DFT results

Pd₂SiSe₄ (space group I4/m) / rev-vdW-DF2 / ΔH_f -0.36 eV per atom
iron plutonium chloride (Fe₂PuCl₈) (space group C2/m) / HSE06 / largest absolute integrated magnetization in any Pu atomic sphere 4.45 μ_B / largest absolute integrated magnetization in any Fe atomic sphere 3.63 μ_B / largest absolute integrated magnetization in any Cl atomic sphere 0.12 μ_B
barium lanthanum silver sulfide (BaLaAgS₃) (space group P2₁/m), V(La)⁰, simulation box of 24 atoms / PBEsol+D3(BJ) / calculated largest E_g near the Fermi energy 1.382 eV / calculated energy of the lowest unoccupied state relative to the highest occupied state 0.000 eV
intermetallic CrNi₁₂Ga₃ (space group P4/mmm) / r²SCAN / magnetic polarization J 0.049 T / DOS spin polarization at E_F -72 %
CoAuCu4Sn6 (space group P-3m1), at 5 GPa / r²SCAN / DOS within ~0.4 eV of E_F 0.383 states/eV per atom
P₂O₂Te (space group I4/mmm) / r2SCAN+D3(BJ)-ATM / V/N 14.1 Å^3/atom
sodium samarium telluride (NaSmTe₂) (space group R-3m) / r2SCAN+rVV10 / bulk-to-shear modulus ratio 1.58 / longitudinal acoustic velocity 3.33 km/s / transverse sound velocity 1.95 km/s / average sound velocity 2.16 km/s / Debye temperature (Θ_D) 202 K / amorphous limit of the lattice thermal conductivity 0.40 W/mK
CsCl-type PdAl, (001) biaxial strain, ε = +2.4% / LDA (remark: doubtful: the k-mesh, or the interpolation on it, may be too coarse) / frequency of the lowest Γ-point optical mode (negative values denote imaginary frequencies) 227.9 1/cm
strontium platinum copper antimonide (Sr₂PtCu₃Sb₄) (space group P-4m2) / r²SCAN / unscreened Drude ħω_p 4.37 eV / lowest bare plasma energy over all polarisations 3.07 eV / lowest bulk plasmon energy 13.52 eV / solar energy absorption of an opaque layer 43 % / fraction of daylight transmitted by a 10-nm-thick film 43 % / spectral width of the hyperbolic regime 0.00 eV
intermetallic La₂AgAu₃In₄ (space group P-4m2) / r²SCAN / V/N 24.2 Å^3/atom
Li₂Bi(CO₃)(PO₄) (space group P2₁) / r²SCAN / effective electron mass in the b direction 3.7 m_0 / effective mass of electrons at an angle of 4° to the crystallographic a axis 8.0 m_0 / electron mass 4° off the ab-plane normal 20 m_0
hafnium platinum aluminum antimonide (Hf₂Pt₂AlSb) (space group I-42d) / HSE06 + SOC / S_a (undoped, 600 K) -206 uV/K / S_a (undoped, 900 K) -208 uV/K / thermoelectric power of the undoped crystal parallel to the c axis at 600 K -152 uV/K / thermoelectric power of the undoped crystal parallel to the c axis at 900 K -154 uV/K
mercury chromium bromide (HgCrBr₃) (space group R-3) / r2SCAN+U+rVV10 / in-plane (ab) hole effective mass 0.44 m_0 / hole mass parallel to the c-axis 7.6 m_0
In3BP3As (space group R3m) / GGA-PBEsol / frequency of the lowest Γ-point optical mode (negative values denote imaginary frequencies) 36.93 1/cm
SrGaB2O6 (space group R-3) / r²SCAN (remark: without LO-TO splitting) / top zone-centre optical mode 1238 1/cm
BaBiBO₄ (space group P2₁/m) / r²SCAN / Ba-projected mean phonon frequency 105 1/cm / Bi-projected mean phonon frequency 106 1/cm / B-projected mean phonon frequency 777 1/cm / O-projected mean phonon frequency 443 1/cm